Simulation summary

With GW (G0W0@r²SCAN), we obtain for Lu3AlO6 (R-3) a renormalisation factor Z at the valence-band maximum of 0.79 and a quasiparticle renormalization factor Z at the CBM of 0.85.
With GW (G0W0@r²SCAN), we obtain for Ag₂CdGeS₄ (Pna2₁) a renormalisation factor Z at the valence-band maximum of 0.76 and a quasiparticle renormalization factor Z at the CBM of 0.80.
Calculations on CuGePS (R3m) with GW (G0W0@HSE06) yield a renormalisation factor Z at the valence-band maximum of 0.75 and a quasiparticle renormalization factor Z at the CBM of 0.76.
Calculations on CuGeON (Pmc2₁) with GW (G0W0@r²SCAN) yield a renormalisation factor Z at the valence-band maximum of 0.72 and a quasiparticle renormalization factor Z at the CBM of 0.78.